TcC3O3Cl (I-43m) was studied in r2SCAN+rVV10, where its vibrational Helmholtz free energy at 50 K equals 98 meV atom⁻¹, its vibrational Helmholtz free energy at 100 K equals 95 meV atom⁻¹, its vibrational Helmholtz free energy at 200 K equals 82 meV atom⁻¹, its vibrational Helmholtz free energy at 298 K equals 63 meV atom⁻¹, its vibrational Helmholtz free energy at 600 K equals -30 meV atom⁻¹ and its vibrational Helmholtz free energy at 1000 K equals -204 meV atom⁻¹.

Fm-3m MgO(100) on Fd-3m C(111) was studied in r2SCAN+rVV10, where its minimum interfacial distance equals 1.48 Å.